Q: What does r2SCAN+rVV10 shifted to the HSE06 gap give for C₄H₈Cd₃N₆O₁₀S₂ (P2₁/c)?
A: The onset of direct absorption at 1 per μm is 6.61 eV, the calculated onset above band gap is 0.64 eV, the onset of direct absorption at 10 per μm is 6.83 eV, the direct absorption at 589 nm is 0.00 per μm and the efficiency of an ideal solar cell 0.5 μm thick by direct absorption is 0.0 %.

Task: estimate the r2SCAN shifted to the HSE06 gap result for Rb₂NaAl₂(PO₄)₃ (P2₁/c).
Answer: onset of direct absorption at 1 per μm 7.92 eV, calculated onset above band gap 1.27 eV, onset of direct absorption at 10 per μm 8.96 eV, direct absorption at 589 nm 0.00 per μm and efficiency of an ideal solar cell 0.5 μm thick by direct absorption 0.0 %

Q: What does r2SCAN+rVV10 shifted to the HSE06 gap give for K₈H₃Cl₄F (R-3m)?
A: The onset of direct absorption at 1 per μm is 5.42 eV, the calculated onset above band gap is 0.19 eV, the onset of direct absorption at 10 per μm is 5.61 eV, the direct absorption at 589 nm is 0.00 per μm and the efficiency of an ideal solar cell 0.5 μm thick by direct absorption is 0.0 %.

Q: What does r2SCAN shifted to the HSE06 gap give for TlUSbO6 (Imma)?
A: The onset of direct absorption at 1 per μm is 4.01 eV, the calculated onset above band gap is 0.66 eV, the onset of direct absorption at 10 per μm is 4.19 eV, the direct absorption at 589 nm is 0.00 per μm and the efficiency of an ideal solar cell 0.5 μm thick by direct absorption is 0.2 %.

Task: estimate the r2SCAN shifted to the HSE06 gap result for ordered Ba₀.₈Ca₀.₂ZrO₃ (P4/m).
Answer: onset of direct absorption at 1 per μm 5.08 eV, calculated onset above band gap 0.36 eV, onset of direct absorption at 10 per μm 5.63 eV, direct absorption at 589 nm 0.00 per μm and efficiency of an ideal solar cell 0.5 μm thick by direct absorption 0.0 %

Q: What does r2SCAN+U+rVV10 shifted to the HSE06 gap give for CsNiInCl₆ (P312)?
A: The onset of direct absorption at 1 per μm is 5.00 eV, the calculated onset above band gap is 0.35 eV, the onset of direct absorption at 10 per μm is 5.07 eV, the direct absorption at 589 nm is 0.00 per μm and the efficiency of an ideal solar cell 0.5 μm thick by direct absorption is 0.0 %.

Task: estimate the r2SCAN shifted to the HSE06 gap result for ordered Cs₀.₅Rb₀.₅AlF₄ (R-3).
Answer: onset of direct absorption at 1 per μm 9.49 eV, calculated onset above band gap 0.52 eV, onset of direct absorption at 10 per μm 9.99 eV, direct absorption at 589 nm 0.00 per μm and efficiency of an ideal solar cell 0.5 μm thick by direct absorption 0.0 %

Q: What does r2SCAN shifted to the HSE06 gap give for Pb₄ScTa₃O₁₃ (R3m)?
A: The onset of direct absorption at 1 per μm is 3.28 eV, the calculated onset above band gap is 0.59 eV, the onset of direct absorption at 10 per μm is 4.23 eV, the direct absorption at 589 nm is 0.00 per μm and the efficiency of an ideal solar cell 0.5 μm thick by direct absorption is 1.8 %.

Task: estimate the r2SCAN shifted to the HSE06 gap result for SrTb₂O₄ (Pnma) (remark: 4f levels left out).
Answer: onset of direct absorption at 1 per μm 5.78 eV, calculated onset above band gap 0.61 eV, onset of direct absorption at 10 per μm 6.25 eV, direct absorption at 589 nm 0.00 per μm and efficiency of an ideal solar cell 0.5 μm thick by direct absorption 0.0 %

Q: What does r2SCAN+rVV10 shifted to the HSE06 gap give for SbClF8 (P-1)?
A: The onset of direct absorption at 1 per μm is 5.79 eV, the calculated onset above band gap is 0.37 eV, the onset of direct absorption at 10 per μm is 6.37 eV, the direct absorption at 589 nm is 0.00 per μm and the efficiency of an ideal solar cell 0.5 μm thick by direct absorption is 0.0 %.

Q: What does r2SCAN+rVV10 shifted to the HSE06 gap give for C₁₀H₁₄CoN₈O₂ (P-1)?
A: The onset of direct absorption at 1 per μm is 5.11 eV, the calculated onset above band gap is 0.75 eV, the onset of direct absorption at 10 per μm is 5.80 eV, the direct absorption at 589 nm is 0.00 per μm and the efficiency of an ideal solar cell 0.5 μm thick by direct absorption is 0.0 %.

Task: estimate the r2SCAN shifted to the HSE06 gap result for Sr(HF₂)₂ (Fddd).
Answer: onset of direct absorption at 1 per μm 10.05 eV, calculated onset above band gap 0.26 eV, onset of direct absorption at 10 per μm 10.62 eV, direct absorption at 589 nm 0.00 per μm and efficiency of an ideal solar cell 0.5 μm thick by direct absorption 0.0 %

Q: What does r2SCAN+U shifted to the HSE06 gap give for Ca4Mn2O7 (Cmce)?
A: The onset of direct absorption at 1 per μm is 3.79 eV, the calculated onset above band gap is 0.08 eV, the onset of direct absorption at 10 per μm is 4.28 eV, the direct absorption at 589 nm is 0.00 per μm and the efficiency of an ideal solar cell 0.5 μm thick by direct absorption is 0.3 %.

Task: estimate the r2SCAN+rVV10 shifted to the HSE06 gap result for LaYBr₆ (C2/m).
Answer: onset of direct absorption at 1 per μm 4.72 eV, calculated onset above band gap 0.22 eV, onset of direct absorption at 10 per μm 4.95 eV, direct absorption at 589 nm 0.00 per μm and efficiency of an ideal solar cell 0.5 μm thick by direct absorption 0.0 %

Q: What does r2SCAN+U shifted to the HSE06 gap give for MnH2P2O7 (C2/c)?
A: The onset of direct absorption at 1 per μm is 6.58 eV, the calculated onset above band gap is 0.76 eV, the onset of direct absorption at 10 per μm is 8.30 eV, the direct absorption at 589 nm is 0.00 per μm and the efficiency of an ideal solar cell 0.5 μm thick by direct absorption is 0.0 %.

Q: What does r2SCAN+rVV10 shifted to the HSE06 gap give for C4H32Ca3O26P2 (P-1)?
A: The onset of direct absorption at 1 per μm is 6.81 eV, the calculated onset above band gap is 0.09 eV, the onset of direct absorption at 10 per μm is 6.91 eV, the direct absorption at 589 nm is 0.00 per μm and the efficiency of an ideal solar cell 0.5 μm thick by direct absorption is 0.0 %.

Task: estimate the r2SCAN shifted to the HSE06 gap + spin-orbit coupling result for CaPbI₄ (C2/m).
Answer: onset of direct absorption at 1 per μm 2.78 eV, calculated onset above band gap 0.11 eV, onset of direct absorption at 10 per μm 3.11 eV, direct absorption at 589 nm 0.00 per μm and efficiency of an ideal solar cell 0.5 μm thick by direct absorption 7.0 %

Q: What does r2SCAN shifted to the HSE06 gap give for K₂NbO₃F (I4mm)?
A: The onset of direct absorption at 1 per μm is 3.97 eV, the calculated onset above band gap is 0.91 eV, the onset of direct absorption at 10 per μm is 4.87 eV, the direct absorption at 589 nm is 0.00 per μm and the efficiency of an ideal solar cell 0.5 μm thick by direct absorption is 0.0 %.

Task: estimate the r2SCAN shifted to the HSE06 gap result for Li₃B₇O₁₂ (P-1).
Answer: onset of direct absorption at 1 per μm 8.16 eV, calculated onset above band gap 0.70 eV, onset of direct absorption at 10 per μm 9.03 eV, direct absorption at 589 nm 0.00 per μm and efficiency of an ideal solar cell 0.5 μm thick by direct absorption 0.0 %

Q: What does r2SCAN+rVV10 shifted to the HSE06 gap give for C₂₄H₂₄BN (I-42m)?
A: The onset of direct absorption at 1 per μm is 4.86 eV, the calculated onset above band gap is 0.06 eV, the onset of direct absorption at 10 per μm is 4.88 eV, the direct absorption at 589 nm is 0.00 per μm and the efficiency of an ideal solar cell 0.5 μm thick by direct absorption is 0.0 %.

Task: estimate the r2SCAN+rVV10 shifted to the HSE06 gap result for Gd₂H₂I₃Cl (P3m1).
Answer: onset of direct absorption at 1 per μm 4.41 eV, calculated onset above band gap 0.41 eV, onset of direct absorption at 10 per μm 4.79 eV, direct absorption at 589 nm 0.00 per μm and efficiency of an ideal solar cell 0.5 μm thick by direct absorption 0.0 %

Q: What does r2SCAN shifted to the HSE06 gap give for barium metatantalate (BaTa₂O₆) (C2/m)?
A: The onset of direct absorption at 1 per μm is 6.05 eV, the calculated onset above band gap is 0.45 eV, the onset of direct absorption at 10 per μm is 6.58 eV, the direct absorption at 589 nm is 0.00 per μm and the efficiency of an ideal solar cell 0.5 μm thick by direct absorption is 0.0 %.

Q: What does r2SCAN shifted to the HSE06 gap give for Ho6NpO12 (R-3) (remark: 4f levels left out)?
A: The onset of direct absorption at 1 per μm is 4.29 eV, the calculated onset above band gap is 0.46 eV, the onset of direct absorption at 10 per μm is 4.75 eV, the direct absorption at 589 nm is 0.00 per μm and the efficiency of an ideal solar cell 0.5 μm thick by direct absorption is 0.0 %.

Q: What does r2SCAN shifted to the HSE06 gap give for K₂Li₂PuO₄ (C2/m)?
A: The onset of direct absorption at 1 per μm is 3.68 eV, the calculated onset above band gap is 0.24 eV, the onset of direct absorption at 10 per μm is 5.00 eV, the direct absorption at 589 nm is 0.00 per μm and the efficiency of an ideal solar cell 0.5 μm thick by direct absorption is 0.4 %.

Task: estimate the r2SCAN shifted to the HSE06 gap result for AmSb₃O₉ (Cmcm).
Answer: onset of direct absorption at 1 per μm 3.02 eV, calculated onset above band gap 0.02 eV, onset of direct absorption at 10 per μm 5.73 eV, direct absorption at 589 nm 0.00 per μm and efficiency of an ideal solar cell 0.5 μm thick by direct absorption 3.1 %

Task: estimate the r2SCAN shifted to the HSE06 gap result for Zn₂Ge₃O₈ (C2/m).
Answer: onset of direct absorption at 1 per μm 4.93 eV, calculated onset above band gap 0.74 eV, onset of direct absorption at 10 per μm 5.71 eV, direct absorption at 589 nm 0.00 per μm and efficiency of an ideal solar cell 0.5 μm thick by direct absorption 0.0 %

Task: estimate the r2SCAN+rVV10 shifted to the HSE06 gap result for C12H14O7 (P21).
Answer: onset of direct absorption at 1 per μm 5.38 eV, calculated onset above band gap 0.00 eV, onset of direct absorption at 10 per μm 5.42 eV, direct absorption at 589 nm 0.00 per μm and efficiency of an ideal solar cell 0.5 μm thick by direct absorption 0.0 %

Q: What does r2SCAN+U+rVV10 shifted to the HSE06 gap give for CaMn₃Cl₈ (R-3m)?
A: The onset of direct absorption at 1 per μm is 5.94 eV, the calculated onset above band gap is 1.02 eV, the onset of direct absorption at 10 per μm is 6.55 eV, the direct absorption at 589 nm is 0.00 per μm and the efficiency of an ideal solar cell 0.5 μm thick by direct absorption is 0.0 %.

Task: estimate the r2SCAN+rVV10 shifted to the HSE06 gap result for Si2H6S (Pbcn).
Answer: onset of direct absorption at 1 per μm 5.66 eV, calculated onset above band gap 0.05 eV, onset of direct absorption at 10 per μm 5.88 eV, direct absorption at 589 nm 0.00 per μm and efficiency of an ideal solar cell 0.5 μm thick by direct absorption 0.0 %

Q: What does r2SCAN+rVV10 shifted to the HSE06 gap give for C₁₈H₁₂N₆O₄Zn (C2)?
A: The onset of direct absorption at 1 per μm is 4.46 eV, the calculated onset above band gap is 0.07 eV, the onset of direct absorption at 10 per μm is 4.59 eV, the direct absorption at 589 nm is 0.00 per μm and the efficiency of an ideal solar cell 0.5 μm thick by direct absorption is 0.0 %.

Q: What does r2SCAN shifted to the HSE06 gap give for LiTlTcF₆ (P-31c)?
A: The onset of direct absorption at 1 per μm is 4.26 eV, the calculated onset above band gap is 0.00 eV, the onset of direct absorption at 10 per μm is 5.68 eV, the direct absorption at 589 nm is 0.00 per μm and the efficiency of an ideal solar cell 0.5 μm thick by direct absorption is 0.0 %.

Q: What does r2SCAN+U+rVV10 shifted to the HSE06 gap give for RbMgMnBr₅ (C2/c)?
A: The onset of direct absorption at 1 per μm is 4.90 eV, the calculated onset above band gap is 0.07 eV, the onset of direct absorption at 10 per μm is 5.32 eV, the direct absorption at 589 nm is 0.00 per μm and the efficiency of an ideal solar cell 0.5 μm thick by direct absorption is 0.0 %.